First-principles data

With HSE06, we obtain for Mg on In's site in Ba3In2P4 [C2/c] a (+/-) level relative to the valence band maximum of 0.22 eV and a (+/-) level's depth below the conduction band minimum of 1.60 eV.

With r2SCAN+rVV10 with HSE06 band edges, we obtain for interstitial H (H<sub>i</sub>) in orthorhombic Ca<sub>5</sub>Sn<sub>2</sub>As<sub>6</sub> [Pbam] a (+/-) level relative to the valence band maximum of 0.69 eV and a (+/-) level's depth below the conduction band minimum of 0.11 eV.

With DD-RSH-CAM, we obtain for the Te vacancy (VTe) in monoclinic CuGaTeSe [Cc] (remark: further charges may be stable) a (2+/0) level relative to the valence band maximum of 0.19 eV, a (2+/0) level's depth below the conduction band minimum of 1.57 eV, a (0/2-) level relative to the valence band maximum of 1.21 eV and a (0/2-) level's depth below the conduction band minimum of 0.55 eV.

With r2SCAN with HSE06 band edges, we obtain for the O vacancy (VO) in rhombohedral Ag<sub>2</sub>Ta<sub>4</sub>O<sub>11</sub> [R-3c] (36f site at (0.03, 0.28, 0.53)) (remark: further charges may be stable) a (2+/0) level relative to the valence band maximum of 2.76 eV and a (2+/0) level's depth below the conduction band minimum of 1.37 eV.

With PBE0, we obtain for Ge on the Y site (GeY) in cubic Y<sub>2</sub>O<sub>3</sub> (remark: some electrons of Ge_Y(-2) may be the host's own; some electrons of Ge_Y(-3) may be the host's own) a (2-/3-) level relative to the valence band maximum of 5.68 eV.

With DD-RSH-CAM, we obtain for Mg on the Ga site (MgGa) in triclinic Bi<sub>25</sub>GaO<sub>39</sub> [P1] (remark: further charges may be stable) a (2+/-) level relative to the valence band maximum of 1.34 eV and a (2+/-) level's depth below the conduction band minimum of 2.71 eV.

Calculations on the Si vacancy (VSi) in tetragonal MgAl<sub>2</sub>SiN<sub>4</sub> [I-42m] with HSE06 yield a (-/2-) level relative to the valence band maximum of 3.39 eV, a (-/2-) level's depth below the conduction band minimum of 1.10 eV, a (2-/3-) level relative to the valence band maximum of 3.86 eV and a (2-/3-) level's depth below the conduction band minimum of 0.63 eV.

With DD-RSH-CAM, we obtain for interstitial H (H<sub>i</sub>) in tetragonal Ba<sub>4</sub>Zr<sub>3</sub>O<sub>10</sub> [I4/mmm] a (+/-) level relative to the valence band maximum of 4.20 eV and a (+/-) level's depth below the conduction band minimum of 1.70 eV.

With HSE06, we obtain for Tm on the Ba site (TmBa) in Ruddlesden-Popper Ba<sub>2</sub>ZrO<sub>4</sub> (remark: further charges may be stable; 4f levels left out) a (+/0) level relative to the valence band maximum of 4.60 eV and a (+/0) level's depth below the conduction band minimum of 0.00 eV.

With HSE06, we obtain for F on the Se site (FSe) in orthorhombic Bi<sub>2</sub>Se<sub>3</sub> (Wyck. 4c, x/a = 0.22, y/b = 0.25, z/c = 0.3) a (+/0) level relative to the valence band maximum of 1.53 eV and a (+/0) level's depth below the conduction band minimum of 0.00 eV.

With PBE0, we obtain for the Nb–Sn complex (NbHf–SnHf) in baddeleyite-type HfO<sub>2</sub> a (+/0) level relative to the valence band maximum of 4.16 eV, a (0/2-) level relative to the valence band maximum of 4.89 eV and a (2-/3-) level relative to the valence band maximum of 5.35 eV.

With r2SCAN with HSE06 band edges, we obtain for an Al-on-vanadium antisite defect (Al<sub>V</sub>) in monoclinic AlV<sub>3</sub>O<sub>9</sub> [C2/c] (Wyck. 4e, frac. coords [0, 0.49, 0.25]) (remark: further charges may be stable) a (+/-) level relative to the valence band maximum of 1.32 eV, a (+/-) level's depth below the conduction band minimum of 2.58 eV, a (-/2-) level relative to the valence band maximum of 2.70 eV and a (-/2-) level's depth below the conduction band minimum of 1.20 eV.

With HSE06, we obtain for the B–H complex (B<sub>Si</sub>–H<sub>i</sub>) in alpha-quartz SiO<sub>2</sub> [P3<sub>2</sub>21] (remark: B_Si–H_i(-2) is lower with its parts further apart; the host may rearrange around B_Si–H_i(-2)) a (0/2-) level relative to the valence band maximum of 6.87 eV and a (0/2-) level's depth below the conduction band minimum of 0.91 eV.

With r2SCAN+rVV10 with HSE06 band edges, we obtain for vanadium on the In site in wurtzite InP [P6<sub>3</sub>mc] a (+/0) level relative to the valence band maximum of 0.07 eV and a (+/0) level's depth below the conduction band minimum of 1.41 eV. Experimentally, InP (F-43m) has a defect level above the valence band of 0.21 eV (for V, donor, V4+/V3+, p-type, DLTS) and a defect level above the valence band of 0.2 eV (for V, donor (0/+), substitutional on cation site).

With DD-RSH-CAM, we obtain for F on Te's site in BaTe3 [P-421m] (site 4e at 0.2 0.7 0.5) a (+/0) level relative to the valence band maximum of 0.46 eV, a (+/0) level's depth below the conduction band minimum of 1.02 eV, a (0/-) level relative to the valence band maximum of 0.57 eV and a (0/-) level's depth below the conduction band minimum of 0.90 eV.

Calculations on the O vacancy (VO) in monoclinic AsPO<sub>4</sub> [P2<sub>1</sub>/m] (Wyckoff position 4f (0.2, 0.56, 0.23)) with r2SCAN+rVV10 with HSE06 band edges (remark: further charges may be stable; By its imaginary polar vibration the perfect crystal would distort at 0 K, and these numbers are for the undistorted form) yield a (2+/0) level relative to the valence band maximum of 3.07 eV and a (2+/0) level's depth below the conduction band minimum of 3.07 eV.